| crystal | symmetry | case | method | 50% thermal conductivity accumulation frequency [cm^-1] | 90% thermal conductivity accumulation frequency [cm^-1] |
|---|---|---|---|---|---|
| antifluorite Mg2C | - | for T = 600 K | r2SCAN | 179 | 349 |
| ZnScAlS4 | Imma | at 300 K | r2SCAN | 50 | 143 |
| CsDyZnSe3 | Cmcm, no. 63 | for T = 300 K | r2SCAN+rVV10 | 40 | 104 |
| Cu8O7 | Cm, no. 8 | for T = 600 K | r2SCAN | 56 | 142 |